Computed values

Crystal; Symmetry; System; Theory; Mean nearest-neighbor separation [Å]; ⟨d_NN⟩ (Zr site, 6-fold coordination) [Å]
tetragonal TiZr2Si2 (titanium zirconium silicide); P4/mbm; at the lattice parameters of TiTa2Si2; r2SCAN; 2.483; 2.633